With PBEsol, we obtain for Zn5S2Se3 in Imm2 (+2.4% uniaxial strain along [010]) a volume of 21.2 Å3/atom.
Calculations on triclinic C₁₆H₂₈N₂O₁₆S₂ in #2 with r²SCAN+rVV10 yield an average Bader volume per C atom of 9.4 Å³, an average Bader volume per H atom of 3.4 Å³, an average Bader volume per O atom of 17.4 Å³, an average Bader volume per N atom of 12.5 Å³ and an average Bader volume per S atom of 5.2 Å³.
With r²SCAN+rVV10, we obtain for rhombohedral Sb₃AsTe₃ in #166 a heat of formation of -0.07 eV per atom.
Calculations on Cu on BeTe(001) with r2SCAN yield an areal energy density of the interface of 1.20 J m-2.
With r²SCAN+rVV10, we obtain for monoclinic La₂SnTe in #15 a closest La–Sn contact distance of 3.23 angstrom and a closest La–Te contact distance of 3.29 angstrom.
With r2SCAN, we obtain for BiRuSe in P21/c (at 300 K) a cubic force at classical thermal amplitudes (% of harmonic) of 13, a four-phonon percentage of the total scattering rate of heat-carrying phonons of 2 and a Wigner coherence term as a percentage of total κ_L of 1.
With r²SCAN+rVV10, we obtain for the (010) face of monoclinic Ba₂SiTe₄ in #11 (terminated by Te over Ba₂SiTe₂) an outward relaxation of surface Te atoms relative to the slab center of -0.07 angstrom.
Calculations on tetragonal SrAg₂GeP in #107 with PBEsol yield a C33 of 118.2 GPa, a C44 of 47.83 GPa, an intraband plasma frequency ω_p (isotropic average) of 4.339 eV, an ω_p (basal plane) of 4.466 eV, a c-axis unscreened plasma energy of 4.073 eV and an orientation-averaged ρλ product of 21.91 10⁻¹⁶ Ω m².